Computed values

According to r2SCAN meta-GGA, Mg6ZrS8 in Fm-3m (at 300 K) has a lattice heat conductivity of 3.6 W/m·K, an isotopically pure κph of 3.6 W/m·K, a lattice thermal conductivity of a polycrystal with 100 nm grains of 2.7 W/m·K, a lattice thermal diffusivity (D_lat) of 1.8 mm²/s, an isochoric heat capacity Cv of 1.97 MJ/(m³ K) and a heat-capacity-weighted phonon–phonon linewidth in per cent of frequency of 2.3. According to r2SCAN meta-GGA, CdSb2O6 in P-31m has an energy separation ΔE to the next valence band of 0.05 eV. According to HSE06 hybrid DFT, BaNiN3 in C2/m has a high-frequency dielectric constant of 5.84, a refr. index of 2.42, a birefringence magnitude of 1.136, a normal-incidence reflectivity from ε∞ of 0.172 and an optical polarizability of 14.1 Å³ per formula unit. According to r2SCAN+U, Ba3Pu2O7 in C2/m has an E_form of -3.27 eV/atom. At the HSE06+SOC level, electrons in BiRe2O6 in C2/c shows a max. power factor/τ (T = 300 K) of 1.1 ×10¹⁰ W/(m K² s), a max. power factor/τ (T = 600 K) of 1.5 ×10¹⁰ W/(m K² s) and a max. power factor/τ (T = 900 K) of 0.54 ×10¹⁰ W/(m K² s). According to r2SCAN with HSE06's shift, amorphous SiC0.339N0.446 (density 2.555 g/cm³) (remark: a learned potential made the glass; this method failed a lab check: refractive index) has an index of refraction (n) for 633 nm light of 3.084. At the r2SCAN meta-GGA level, Ca3LaIr2 in C2/m shows an average Bader volume of Ca of 18.2 Å3, an average Bader volume of La of 23.9 Å3 and an average Bader volume of Ir of 40.1 Å3. At the r2SCAN+SOC level, TlCrAsO6 in C2 shows a spin contribution to the magnetization of 0.23 T. At the Boltzmann equation in the hybrid HSE06 level, GaGeSiP in R3m (temperature: 300) shows a Tr(κph)/3 at 300 K at the HSE06 level of 82.7 W/m·K, a lattice thermal conductivity along the least conductive direction at 300 K (BTE, HSE06) of 81.72 W/m·K, an anisotropy factor κ_lat(max)/κ_lat(min) at T = 300 K from the BTE with the HSE06 hybrid functional of 1.04, an average phonon broadening relative to mode frequency at 300 K from the BTE with the HSE06 hybrid functional of 0.36 % and an off-diagonal share of the lattice thermal conductivity at 300 K in an HSE06 BTE calculation of 0.18 %. At the r2SCAN+U shifted to the HSE06 gap level, Na2BaU2O7 in I4/mmm shows a n(E ⊥ c) at 589 nm of 1.97 and a refractive index at 589 nm for light polarized along c of 2.01. At the r2SCAN meta-GGA level, Mn3Sn2 in Pnma shows a density of states at the Fermi level with spin-orbit coupling of 0.61 per eV per atom. At the r2SCAN meta-GGA level, the (012) Rb6Cu3MnTa2Se4S8 surface in Fddd shows a specific surface energy of 0.19 J m-2. According to HSE06 hybrid DFT, Rb3Sr(PO4)2 in C2/m has a largest unsigned sphere-projected magnetic moment among oxygen sites of 0.31 Bohr magnetons. At the r2SCAN meta-GGA level, Pd6Pt2Al in P4_2/mnm shows an average Bader volume of Pd of 15.1 Å3, an average Bader volume of Pt of 18.3 Å3 and an average Bader volume of Al of 5.7 Å3. According to r2SCAN meta-GGA, Ag5Au2Zn5 in C2/m has a mean interband ε″ (800–2500 nm) of 32. At the r2SCAN meta-GGA level, CaZnHf2N4 in Cmcm shows an avg. Bader charge (Ca) of 1.51 e, an avg. Bader charge (Zn) of 0.94 e, an avg. Bader charge (Hf) of 2.39 e and an avg. Bader charge (N) of -1.81 e. According to r2SCAN meta-GGA, Ca2LaAl9 in R-3m has a hyperbolic bandwidth of 0.00 eV and a mean interband ε″ (800–2500 nm) of 63. At the DFT (PBEsol) level, In3AlP4 in Amm2 shows a volume of 24.0 Å³ per atom. At the DFT (PBEsol) level, HfIrCo4 in F-43m (remark: without LO-TO splitting) shows a highest phonon wavenumber at q = 0 (without LO–TO splitting) of 368 cm-1. At the r2SCAN meta-GGA level, RbO3 in P21 shows a CBM effective mass of 11.00 mₑ. At the r2SCAN meta-GGA level, keatite (SiO2) in P4_32_12 shows an E_form of -3.01 eV/atom. Experiment gives SiO2 (amorphous, glass) a formation enthalpy of -903.49 kJ/mol. At the r2SCAN with HSE06 band edges level, the V_Bi defect in RbBiCr4O14 in P2_1/c (chemical potential limit: equilibrium with host decomposition phases) shows a formation energy (charge +3, Fermi level at VBM) of 0.99 eV, a formation energy (charge +2, Fermi level at VBM) of 1.86 eV, a formation energy (charge +1, Fermi level at VBM) of 2.41 eV, a formation energy (charge 0, Fermi level at VBM) of 4.01 eV, a formation energy (charge -1, Fermi level at VBM) of 5.39 eV and a formation energy (charge -3, Fermi level at VBM) of 8.56 eV. According to HSE06 hybrid DFT, the V_Ti defect in tetragonal SrTiO3 in I4/mcm (remark: sensitive to the host's soft mode; the perfect host can distort, which the reference lacks; the host may rearrange around v_Ti(0); v_Ti can rearrange into a lower defect) has an E(0/-4) - E_VBM of 1.24 eV and an E_CBM - E(0/-4) of 2.15 eV. At the r2SCAN meta-GGA level, NaHCl2 in R-3m shows a magnitude of e²qQ/h at the H site of 0.041 MHz, a highest pure quadrupole resonance frequency of hydrogen of 0.030 MHz, an electric field gradient (EFG) Vzz at chlorine nuclei of 13.1 ×10²¹ V/m², a ηQ(Cl) of 0.00, a magnitude of e²qQ/h at the Cl site of 25.9 MHz and a highest pure quadrupole resonance frequency of chlorine of 13.0 MHz.